First-principles data

## Ti6Al2C [P-62m]
MACE-MPA-0 (machine-learned potential) results
conventional cell volume: 134.2 Å³
number of formula units Z: 1